## Tl$_{2}$Cd$_{3}$Se$_{4}$ in #115
r2SCAN+rVV10 results
unit cell volume (Z = 1): 258.1 Å³

## Ta$_{5}$W$_{3}$ in #123
EAM (force field) results
unit-cell volume: 136.6 Å³
number of atoms in the cell: 8

## Ga$_{3}$Al$_{5}$PAs$_{7}$ in #6
PET-OMAD-S (machine-learned potential) results
cell volume: 360.2 Å³
number of formula units Z: 1

## InB$_{6}$Sb$_{7}$ in #160
PBE results
unit cell volume (hexagonal axes): 879.5 Å³
number of atoms in the cell: 42

## ScAgZnAl in #216
PBEsol results
cell volume V (16 atoms): 265.3 Å³

## CuIr$_{3}$ in #65
rev-vdW-DF2 results
unit-cell volume (Z = 2): 110.9 Å³

## In$_{3}$Se$_{4}$ in #227
PBEsol results
volume of the unit cell (56 atoms): 1527 Å³
volume per atom: 27.26 Å³

## RbIO$_{3}$ in #31
MACE-MPA-0 (machine-learned potential) results
volume of the unit cell (10 atoms): 199.8 Å³

## Ga$_{3}$As$_{2}$Sb in #156
PBEsol results
cell volume V (12 atoms): 295.5 Å³

## BaTi$_{4}$O$_{9}$ in #59
PBEsol results
volume of the conventional unit cell: 344.7 Å³
number of formula units Z: 2
volume per atom: 12.31 Å³

## Cd2BeSSe2 in P3m1
PBEsol results
unit-cell volume (Z = 1): 138.3 Å³

## Ti$_{10}$CrBi$_{4}$Sb in #97
r2SCAN results
unit cell volume (Z = 2): 609.9 Å³

## In$_{5}$AlAs$_{6}$ in #8
r2SCAN results
volume of the unit cell: 658.8 Å³
number of atoms in the cell: 24

## MnPd$_{4}$B in #65
r2SCAN results
volume of the unit cell: 341.0 Å³
number of atoms in the cell: 24

## CdMn$_{2}$SnO$_{6}$ in #146
MACE-MPA-0 (machine-learned potential) results
conventional cell volume (hexagonal axes, 30 atoms): 359.1 Å³
volume per atom: 11.97 Å³

## TiMoNiRu$_{5}$ in #25
PBEsol results
unit-cell volume: 107.6 Å³
number of formula units Z: 1
volume per atom: 13.45 Å³

## monoclinic TiMoO₄F₂ in No. 11
r2SCAN+rVV10 results
unit cell volume (16 atoms): 191.2 Å³

## CaCuGe in #194
HSE06 results
unit cell volume (6 atoms): 125.4 Å³

## antifluorite Li$_{2}$Se in #225
PBE+D3(BJ) results
unit cell volume (12 atoms): 201.9 Å³

## Cu2MgMn3O8 in P4332
r2SCAN+rVV10 results
cell volume (Z = 4): 556.6 Å³
volume per atom: 9.940 Å³

## TaB$_{2}$ in #141
MACE-MPA-0 (machine-learned potential) results
volume of the unit cell: 109.3 Å³
number of atoms in the cell: 12
volume per atom: 9.104 Å³

## Mg$_{2}$RhSi in #194
r2SCAN results
unit cell volume (Z = 2): 133.4 Å³

## Cd$_{2}$OS in #33
HSE06 results
cell volume: 325.1 Å³
number of atoms in the cell: 16

## Y$_{10}$Ge$_{3}$Bi$_{3}$ in #189
r2SCAN results
unit-cell volume: 434.4 Å³
number of atoms in the cell: 16

## Sc$_{3}$PbC in #221
PBE results
unit cell volume (5 atoms): 95.04 Å³

## Au$_{3}$Sc$_{2}$GaO$_{6}$ in #12
r2SCAN results
unit cell volume (24 atoms): 316.8 Å³

## Tl$_{2}$MoO$_{6}$ in #15
r2SCAN results
volume of the conventional unit cell (72 atoms): 950.4 Å³

## Sn$_{2}$GePb in #156
PBEsol results
unit cell volume: 131.3 Å³
number of formula units Z: 1

## IrPt2Ni5Si8 in Pm
PBEsol results
unit cell volume: 206.4 Å³
number of atoms in the cell: 16
volume per atom: 12.90 Å³

## In$_{2}$Ag$_{3}$Bi$_{2}$ in #12
PBE results
unit-cell volume (Z = 2): 344.1 Å³

## CsHS in P21/m
vdW-DF2 results
unit cell volume: 194.2 Å³
number of formula units Z: 2

## YPt$_{2}$Si in #62
r2SCAN+SOC results
conventional cell volume (Z = 4): 278.1 Å³